DFT results

| Crystal | Space group | Functional | Result |
|---|---|---|---|
| BaPd2Au | R-3m | r²SCAN | quadrupole coupling size (Pd) 207 MHz; highest NQR line (Pd) 62.1 MHz |
| SrZrSi3O9 | P-6c2 | r²SCAN | quadrupole coupling size (Zr) 3.49 MHz; highest NQR line (Zr) 1.05 MHz; field gradient Vzz (Si) 2.36 ×10²¹ V/m²; field gradient's asymmetry (Si) 0.57 |
| AgFeCr2O8 | P-3m1 | r2SCAN+U | quadrupole coupling size (Cr) 0.503 MHz; highest NQR line (Cr) 0.251 MHz |
| Cu5ZnGe | C2/c | r²SCAN | quadrupole coupling size (Ge) 56.3 MHz; highest NQR line (Ge) 9.16 MHz |
| EuGa2Sb2O7 | R32 | r²SCAN | quadrupole coupling size (Ga) 2.71 MHz; highest NQR line (Ga) 1.35 MHz; field gradient Vzz (Sb) -33.0 ×10²¹ V/m²; field gradient's asymmetry (Sb) 0.00; quadrupole coupling size (Sb) 433 MHz; highest NQR line (Sb) 130 MHz |
| LaCuSnSe3 | Pnma | r²SCAN | quadrupole coupling size (Cu) 8.04 MHz; highest NQR line (Cu) 4.03 MHz; field gradient Vzz (Sn) 6.90 ×10²¹ V/m²; field gradient's asymmetry (Sn) 0.80 |
| AuRhTeO6 | P-31c | r²SCAN | quadrupole coupling size (O) 8.49 MHz; highest NQR line (O) 2.49 MHz |
| KCuHF6 | P1 | r²SCAN | quadrupole coupling size (Cu) 19.8 MHz; highest NQR line (Cu) 9.91 MHz; field gradient Vzz (H) 1.07 ×10²¹ V/m²; field gradient's asymmetry (H) 0.22; quadrupole coupling size (H) 0.074 MHz; highest NQR line (H) 0.060 MHz |
| BiInSn2Br8 | P-1 | r2SCAN+rVV10 | quadrupole coupling size (In) 56.7 MHz; highest NQR line (In) 9.38 MHz; field gradient Vzz (Sn) -9.17 ×10²¹ V/m²; field gradient's asymmetry (Sn) 0.14 |
| Pb2ScInS5 | Cmc21 | r²SCAN | quadrupole coupling size (In) 184 MHz; highest NQR line (In) 28.7 MHz |
| GaGeO3 | P-31m | r²SCAN | quadrupole coupling size (Ge) 34.7 MHz; highest NQR line (Ge) 5.79 MHz; field gradient Vzz (O) 10.0 ×10²¹ V/m²; field gradient's asymmetry (O) 0.76; quadrupole coupling size (O) 6.22 MHz; highest NQR line (O) 1.71 MHz |
| La2ThRe2N6 | I4/mmm | r²SCAN | quadrupole coupling size (Th) 814 MHz; highest NQR line (Th) 244 MHz; field gradient Vzz (Re) 32.5 ×10²¹ V/m²; field gradient's asymmetry (Re) 0.00; quadrupole coupling size (Re) 1523 MHz; highest NQR line (Re) 457 MHz |
| CuSbF6 | P-31c | r²SCAN | quadrupole coupling size (Sb) 13.8 MHz; highest NQR line (Sb) 4.14 MHz; field gradient Vzz (F) 16.8 ×10²¹ V/m²; field gradient's asymmetry (F) 0.10 |
| CaNiSiN | P4/nmm | r²SCAN | quadrupole coupling size (N) 0.352 MHz; highest NQR line (N) 0.264 MHz |
| NaTcRhP2 | I-4m2 | r²SCAN | quadrupole coupling size (Tc) 12.9 MHz; highest NQR line (Tc) 2.15 MHz; field gradient Vzz (Rh) 5.18 ×10²¹ V/m²; field gradient's asymmetry (Rh) 0.00; field gradient Vzz (P) -4.55 ×10²¹ V/m²; field gradient's asymmetry (P) 0.83 |
| HfTi4N4 | I4/m | r²SCAN | quadrupole coupling size (Ti) 5.92 MHz; highest NQR line (Ti) 1.22 MHz; field gradient Vzz (N) 0.37 ×10²¹ V/m²; field gradient's asymmetry (N) 0.23; quadrupole coupling size (N) 0.184 MHz; highest NQR line (N) 0.148 MHz |
| GdBiO2I2 | P4mm | r2SCAN+rVV10 | quadrupole coupling size (Bi) 86.0 MHz; highest NQR line (Bi) 14.3 MHz; field gradient Vzz (O) 3.93 ×10²¹ V/m²; field gradient's asymmetry (O) 0.96; quadrupole coupling size (O) 2.43 MHz; highest NQR line (O) 0.647 MHz |
| Mn2GeS4 | Fd-3m | r²SCAN | quadrupole coupling size (Ge) 0.352 MHz; highest NQR line (Ge) 0.058 MHz; field gradient Vzz (S) 16.6 ×10²¹ V/m²; field gradient's asymmetry (S) 0.02; quadrupole coupling size (S) 27.8 MHz; highest NQR line (S) 13.9 MHz |
| La3CuZn2 | P4/mmm | r²SCAN | quadrupole coupling size (Zn) 0.971 MHz; highest NQR line (Zn) 0.291 MHz |
| CsInNpSe3 | P21/m | r2SCAN+rVV10 | quadrupole coupling size (In) 133 MHz; highest NQR line (In) 21.9 MHz |
| Cs2ZnS2 | Ibam | r2SCAN+rVV10 | quadrupole coupling size (Zn) 5.48 MHz; highest NQR line (Zn) 1.61 MHz; field gradient Vzz (S) -5.55 ×10²¹ V/m²; field gradient's asymmetry (S) 0.32; quadrupole coupling size (S) 9.32 MHz; highest NQR line (S) 4.74 MHz |
| SrNiGeN | P4/nmm | r²SCAN | quadrupole coupling size (Ni) 8.19 MHz; highest NQR line (Ni) 4.10 MHz; field gradient Vzz (Ge) -11.6 ×10²¹ V/m²; field gradient's asymmetry (Ge) 0.00; quadrupole coupling size (Ge) 55.0 MHz; highest NQR line (Ge) 9.17 MHz |
| Cu9SbAs2S12 | I-42m | r²SCAN | quadrupole coupling size (As) 4.36 MHz; highest NQR line (As) 2.30 MHz |
| MgAlCrO4 spinel | Imma | r2SCAN+U | quadrupole coupling size (Al) 2.43 MHz; highest NQR line (Al) 0.657 MHz; field gradient Vzz (Cr) -1.36 ×10²¹ V/m²; field gradient's asymmetry (Cr) 0.93; quadrupole coupling size (Cr) 4.95 MHz; highest NQR line (Cr) 2.81 MHz |
| Ba2Au4Zn3In | P-4m2 | r²SCAN | quadrupole coupling size (In) 33.3 MHz; highest NQR line (In) 5.55 MHz |
| LaRu2C2 | Fddd | r²SCAN | quadrupole coupling size (Ru) 51.5 MHz; highest NQR line (Ru) 14.3 MHz; field gradient Vzz (C) -1.56 ×10²¹ V/m²; field gradient's asymmetry (C) 0.77 |
| PdC6N2H18Cl2 | C2/m | r2SCAN+rVV10 | quadrupole coupling size (Cl) 30.5 MHz; highest NQR line (Cl) 15.4 MHz |
| Sr2NiCuGa2 | Ibam | r²SCAN | quadrupole coupling size (Ni) 3.04 MHz; highest NQR line (Ni) 1.52 MHz; field gradient Vzz (Cu) 2.71 ×10²¹ V/m²; field gradient's asymmetry (Cu) 0.14; quadrupole coupling size (Cu) 14.4 MHz; highest NQR line (Cu) 7.24 MHz |
| RbPbBiBr6 | P-31c | r2SCAN+rVV10 | quadrupole coupling size (Br) 126 MHz; highest NQR line (Br) 72.6 MHz |
| Sr(NH3)2I2 | C2/m | r2SCAN+rVV10 | quadrupole coupling size (N) 3.52 MHz; highest NQR line (N) 2.66 MHz; field gradient Vzz (I) -8.16 ×10²¹ V/m²; field gradient's asymmetry (I) 0.33; quadrupole coupling size (I) 136 MHz; highest NQR line (I) 39.9 MHz |
| BaInGaF6 | P3m1 | r²SCAN | quadrupole coupling size (In) 24.1 MHz; highest NQR line (In) 4.01 MHz; field gradient Vzz (Ga) 1.78 ×10²¹ V/m²; field gradient's asymmetry (Ga) 0.00; quadrupole coupling size (Ga) 7.35 MHz; highest NQR line (Ga) 3.68 MHz |
| Zr2CrPd | P4/mmm | r²SCAN | quadrupole coupling size (Cr) 7.47 MHz; highest NQR line (Cr) 3.73 MHz; field gradient Vzz (Pd) -5.64 ×10²¹ V/m²; field gradient's asymmetry (Pd) 0.00; quadrupole coupling size (Pd) 90.1 MHz; highest NQR line (Pd) 27.0 MHz |